{"formula": "AlMgB2C2", "sg": "Pmm2", "xc": "revTPSS", "volume of the unit cell [Å³]": 63.80, "number of formula units Z": 1, "volume per atom [Å³]": 10.63}
{"formula": "PdKCsC2", "sg": "P3m1", "xc": "MS2", "volume of the unit cell (5 atoms) [Å³]": 135.0}
{"formula": "MoSnO5", "sg": "Amm2", "xc": "MACE-MPA-0 (machine-learned potential)", "volume of the unit cell [Å³]": 201.7, "number of atoms in the cell": 14}
{"formula": "Ti3Zr3Ge2As", "sg": "P-62m", "xc": "PBEsol", "volume of the unit cell [Å³]": 157.3, "number of atoms in the cell": 9, "volume per atom [Å³]": 17.47}
{"formula": "RbBaFeO3", "sg": "Cmce", "xc": "PBE+U", "volume of the unit cell (48 atoms) [Å³]": 917.3}
{"formula": "Zn16AuZr2", "sg": "R3m", "xc": "r2SCAN", "volume of the unit cell (hexagonal axes) [Å³]": 846.4, "number of formula units Z": 3, "volume per atom [Å³]": 14.85}
{"formula": "Ga6BAs7", "sg": "R3m", "xc": "PET-MAD-S 1.6 (machine-learned potential)", "volume of the unit cell (hexagonal axes, Z = 3) [Å³]": 900.5}
{"formula": "MnMg4O6", "sg": "R-3c", "xc": "PBE+U", "volume of the unit cell (hexagonal axes, 66 atoms) [Å³]": 687.7, "volume per atom [Å³]": 10.42}
{"formula": "V9Cu15O32", "sg": "C2/m", "xc": "r2SCAN", "volume of the unit cell [Å³]": 1213, "number of formula units Z": 2, "volume per atom [Å³]": 10.83}
{"formula": "spinel nickel germanate", "xc": "LDA", "volume of the unit cell (Z = 8) [Å³]": 529.6}
{"formula": "alpha-ThSi2-type lanthanum disilicide", "sg": "I4_1/amd", "xc": "PET-OMAD-S (machine-learned potential)", "volume of the unit cell (Z = 4) [Å³]": 250.9}
{"formula": "Pb4Si3", "sg": "R3m", "xc": "r2SCAN", "volume of the unit cell (hexagonal axes, 42 atoms) [Å³]": 1313, "volume per atom [Å³]": 31.27}
{"formula": "ZnPtHf4", "sg": "Cmmm", "xc": "r²SCAN+SOC", "volume of the unit cell (12 atoms) [Å³]": 232.3}
{"formula": "Sr2Ni2Si5Ge", "sg": "Amm2", "xc": "r2SCAN", "volume of the unit cell [Å³]": 346.8, "number of formula units Z": 2}
{"formula": "In4GeSb2Te", "sg": "I-42m", "xc": "PBEsol", "volume of the unit cell [Å³]": 535.3, "number of atoms in the cell": 16}
{"formula": "ZrMnNaF7", "sg": "Cmcm", "xc": "PBE+U", "volume of the unit cell (Z = 4) [Å³]": 599.6}